DFT results

At the DFT (r2SCAN) level, In₄Y₅Zn (P4/mmm) shows a Bader partial charge averaged over Y sites of 1.41 e, a Bader partial charge averaged over Zn sites of -1.41 e and a Bader partial charge averaged over In sites of -1.40 e. According to DFT (r2SCAN), La2ScSbO7 (Imma) has a La 5d PDOS per atom integrated over occupied states of 1.1, a VBM-referenced center of mass of the occupied La 5d partial DOS of -2.55 eV, a La 4f PDOS per atom integrated over occupied states of 0.2, a VBM-referenced center of mass of the occupied La 4f partial DOS of -1.63 eV, a Sc 3d PDOS per atom integrated over occupied states of 1.1 and a VBM-referenced center of mass of the occupied Sc 3d partial DOS of -2.15 eV. According to r2SCAN + SOC, CdSeTeZn (I2₁2₁2₁) (remark: The undoped crystal's own electrons and holes change the coefficient by 10 μV/K or more up to 10¹⁸ per cm³ at 900 K, and the second set's often at heavier doping and lower temperature too. Those values hang on the gap, and on giving electrons and holes the same relaxation time. r2SCAN usually makes a gap too narrow. HSE06 gives these bands a gap of 1.41 eV) has a relaxation-time-normalized electrical conductivity of the undoped crystal at 600 K of 0.00018 ×10¹⁸ per Ω m s and a relaxation-time-normalized electrical conductivity of the undoped crystal at 900 K of 0.0087 ×10¹⁸ per Ω m s. According to r2SCAN+rVV10, CaMg₂As₂ (0001) covered by MgTe (101̄0) has a work of interfacial separation of 0.797 J m-2, a shortest interatomic distance across the interface of 2.68 Å and an interface dipole of 1.26 eV. According to BEEF-vdW, Ba₂BrIO₄Y₂ (P4mm) (lattice parameters set to Sr₂Y₂O₄IBr values) has a theoretical min. direct gap of 2.854 eV. At the DFT (r2SCAN) level, CoHf₂Mo (P4/mmm) shows a single-crystal elastic constant C11 of 234 GPa, a single-crystal elastic constant C12 of 135 GPa, a single-crystal elastic constant C13 of 98.8 GPa, a single-crystal elastic constant C33 of 265 GPa, a single-crystal elastic constant C44 of 65.0 GPa and a single-crystal elastic constant C66 of 71.0 GPa. At the r2SCAN + SOC level, holes in La2Zr2O7 (Cmc21) (remark: The holes are so heavy that they may hop rather than move in bands, which the calculation assumes) shows a S at carrier concentration 1e+18 cm⁻³ and T = 600 K of 820 uV/K, a S at carrier concentration 1e+19 cm⁻³ and T = 600 K of 622 uV/K, a S at carrier concentration 1e+20 cm⁻³ and T = 600 K of 424 uV/K and a S at carrier concentration 1e+21 cm⁻³ and T = 600 K of 229 uV/K. According to DFT (r2SCAN), Ni8PdP2 (P-1) has an EFG V_zz (P) of -1.28 ×10²¹ V/m² and a phosphorus electric field gradient (EFG) asymmetry parameter of 0.29. According to DFT (r2SCAN), AsCd₂Ge₂P₃ (C2) has a m_h at 18° to the (100) plane normal of 0.17 mₑ, a hole effective mass along b of 0.42 mₑ and a m_h at 18° to [001] of 0.52 mₑ. At the DFT (r2SCAN) level, amorphous Al₂O₃–Y₂O₃ (65 mol% Al₂O₃, 35 mol% Y₂O₃) (remark: a learned potential made the glass) shows a static dielectric constant of 12.131. At the hybrid DFT (HSE06) level, As₂Ba₂Ge (P2₁/c) shows a theoretical bandgap of 0.92 eV. According to r2SCAN+rVV10, the (10-1) surface of BaCaGeS4 (P21/m) (ending in Ca over 3 S) has a surface energy of 0.40 J m-2. According to MVS, stannite-type Cu₂HgSe₄Sn has an onset energy of strong light absorption (abs. coeff. 10/μm) of 1.576 eV, a R(589 nm) of 25.95 %, a real part of the complex refractive index at 589 nm of 2.746, an optical constant k at λ = 589 nm of 0.895, a real part of the complex refractive index at 193 nm of 2.023 and an optical constant k at λ = 193 nm of 1.567. According to r2SCAN with HSE06 band edges, interstitial H in Ba3(BO3)As (P63/mmc) (in the growth that favours it most) has an E_form at the VBM (q = -1) of 2.27 eV. At the DFT (r2SCAN) level, Fe₂MnZn (P4/mmm) shows a 3d-projected local density of states at the Fermi level per eV per manganese atom of 0.36, a 3d-projected local density of states at the Fermi level per eV per iron atom of 0.82 and a 3d-projected local density of states at the Fermi level per eV per zinc atom of 0.012. At the r2SCAN with HSE06 band edges level, O on P's site in Ca5P8 (C2/m) (site 4i at 0.28 0 0.74) shows a (+/-) level relative to the valence band maximum of 1.32 eV and a (+/-) level's depth below the conduction band minimum of 0.56 eV.